First-principles data

BaWF7 (P2_1/m) was studied in r2SCAN+U, where its spin splitting between the valence band edges equals 3.07 eV and its opposite-spin conduction band edge above the CBM equals 0.63 eV.
CuAu3F9 (C2221) was studied in r²SCAN, where its spin splitting between the valence band edges equals 0.12 eV and its opposite-spin conduction band edge above the CBM equals 0.26 eV.
Within r2SCAN+U+rVV10, NaScVBr6 (P-31c) is found to have a spin splitting between the valence band edges of 1.45 eV and an opposite-spin conduction band edge above the CBM of 0.02 eV.
CeMn2UO8 (I-4) was studied in r2SCAN+U, where its spin splitting between the valence band edges equals 0.84 eV and its opposite-spin conduction band edge above the CBM equals 0.82 eV.
Within r²SCAN, GaV4Te4Se4 (F-43m) is found to have a spin splitting between the valence band edges of 0.59 eV and an opposite-spin conduction band edge above the CBM of 0.10 eV.
Within r2SCAN+U, MgMnFeO4 (P4122) is found to have a spin splitting between the valence band edges of 0.68 eV and an opposite-spin conduction band edge above the CBM of 2.25 eV.
Within r2SCAN+rVV10, C13H14CoN2O8S2 (P-1) is found to have a spin splitting between the valence band edges of 0.41 eV and an opposite-spin conduction band edge above the CBM of 0.24 eV.
pyrochlore Tm2Mn2O7 was studied in r2SCAN+U, where its spin splitting between the valence band edges equals 0.02 eV and its opposite-spin conduction band edge above the CBM equals 1.22 eV.
Within r2SCAN+rVV10, Y6IrBr10 (P-1) is found to have a spin splitting between the valence band edges of 0.07 eV and an opposite-spin conduction band edge above the CBM of 0.81 eV.
Within r2SCAN+U+rVV10, RbTlWBr6 (P-31c) is found to have a spin splitting between the valence band edges of 0.74 eV and an opposite-spin conduction band edge above the CBM of 1.15 eV.
Within r2SCAN+U, Zr11VO24 (P1) is found to have a spin splitting between the valence band edges of 1.08 eV and an opposite-spin conduction band edge above the CBM of 0.73 eV.
Cs2FeO4 (Pnma) was studied in r2SCAN+U, where its spin splitting between the valence band edges equals 0.56 eV and its opposite-spin conduction band edge above the CBM equals 0.22 eV.
EuRe2O8 (P-3m1) was studied in r2SCAN+rVV10, where its spin splitting between the valence band edges equals 4.09 eV and its opposite-spin conduction band edge above the CBM equals 0.21 eV.
Within r2SCAN+rVV10, C16H32CoN2O16P4 (P-1) is found to have a spin splitting between the valence band edges of 1.04 eV and an opposite-spin conduction band edge above the CBM of 1.40 eV.
PbInVCl6 (P312) was studied in r2SCAN+U+rVV10, where its spin splitting between the valence band edges equals 0.20 eV and its opposite-spin conduction band edge above the CBM equals 1.28 eV.
Within r2SCAN+U+rVV10, KMo2O2Cl7 (C2/c) is found to have a spin splitting between the valence band edges of 0.47 eV and an opposite-spin conduction band edge above the CBM of 0.25 eV.